1. tetragonal lead yttrium telluride PbY₅Te₄ (I4/m): r²SCAN+rVV10 hull distance 7 meV atom⁻¹, cohesive energy (E_coh) 4.93 eV/atom, total DOS at the Fermi energy 0.43 per eV per atom, bare electronic specific heat coefficient γ 10.2 mJ/(mol K²), D_calc 6.57 g/cm3, formation enthalpy with spin-orbit coupling -1.444 eV/atom